crystal & space group & functional & remark & result \\
\hline
RbGdMo$_{2}$O$_{8}$ (rubidium gadolinium molybdenum oxide) & P$\bar{3}$m1 & DFT-r2SCAN & - & unit cell volume 242.4 Å³; number of formula units Z 1 \\
Nd$_{10}$OSe$_{14}$ & I4$_{1}$/acd & rev-vdW-DF2 & - & unit cell volume 5062 Å³; number of formula units Z 8 \\
Ag$_{4}$CSSr & P$\bar{6}$m2 & DFT-PBEsol & - & unit cell volume (Z = 1) 142.0 Å³ \\
HLiO & P4/nmm & rev-vdW-DF2 & - & unit cell volume (6 atoms) 54.06 Å³ \\
FeNi$_{2}$Pt intermetallic & Cmcm & DFT-r2SCAN & - & unit cell volume 195.2 Å³; number of atoms in the cell 16 \\
MoP (molybdenum phosphide) & P6$_{3}$/mmc & DFT-r2SCAN & - & unit cell volume 115.5 Å³; number of formula units Z 4 \\
Pt$_{7}$Cu intermetallic & Fm$\bar{3}$m & optB86b-vdW & - & unit cell volume 479.0 Å³; number of formula units Z 4; volume per atom 14.97 Å³ \\
PtMn & P4/mmm & MACE-MPA-0 (machine-learned potential) & doubtful: it relaxed to a cell whose proportions differ from the given one's by over 8% & unit cell volume (2 atoms) 30.02 Å³ \\
rock-salt OSr & Fm$\bar{3}$m & DFT-PBEsol & - & unit cell volume 135.3 Å³; number of formula units Z 4 \\
LaAu$_{2}$ intermetallic & Fd$\bar{3}$m & DFT-PBE & - & unit cell volume 552.0 Å³; number of formula units Z 8; volume per atom 23.00 Å³ \\
PbSe$_{2}$ (lead selenide) & I4/mcm & r2SCAN+rVV10 & - & unit cell volume 321.0 Å³; number of formula units Z 4 \\
LaGaTe$_{2}$ (lanthanum gallium telluride) & Pmc2$_{1}$ & HISS & - & unit cell volume 235.0 Å³; number of atoms in the cell 8 \\
B8 AlAs & - & MS2 & - & unit cell volume (4 atoms) 71.80 Å³; volume per atom 17.95 Å³ \\
As$_{2}$BiCd$_{2}$SbSn$_{2}$ & C2 & DFT-PBEsol & - & unit cell volume (Z = 2) 505.1 Å³ \\
MgZnPt$_{6}$ intermetallic & Fm$\bar{3}$m & DFT-PBEsol & - & unit cell volume 471.4 Å³; number of formula units Z 4 \\
Ge$_{4}$SiSn & Imm2 & DFT-PBEsol & - & unit cell volume 290.8 Å³; number of formula units Z 2 \\
In2MnTeO8 & Cmmm & DFT-PBEsol & - & unit cell volume (24 atoms) 281.4 Å³ \\
BaWAs$_{3}$ (barium tungsten arsenide) & C2/m & PET-OMAD-S (machine-learned potential) & - & unit cell volume (20 atoms) 559.8 Å³ \\
Mg$_{2}$Zr intermetallic & I4/mmm & DFT-PBEsol & - & unit cell volume (Z = 2) 130.0 Å³; volume per atom 21.67 Å³ \\
CaMoO$_{6}$SrV & P2$_{1}$ & DFT-r2SCAN & - & unit cell volume (Z = 2) 233.6 Å³; volume per atom 11.68 Å³ \\
LaMo2Sn2C & P4/mmm & DFT-r2SCAN & - & unit cell volume 116.7 Å³; number of formula units Z 1 \\
VNbMo4 & P-3m1 & HSEsol & - & unit cell volume 90.19 Å³; number of formula units Z 1; volume per atom 15.03 Å³ \\
RhNiCuAl$_{3}$ intermetallic & Cmcm & DFT-r2SCAN & - & unit cell volume (24 atoms) 310.8 Å³; volume per atom 12.95 Å³ \\
Mn$_{2}$FeAl$_{3}$ intermetallic & P4/mmm & MACE-MPA-0 (machine-learned potential) & - & unit cell volume (6 atoms) 76.44 Å³; volume per atom 12.74 Å³ \\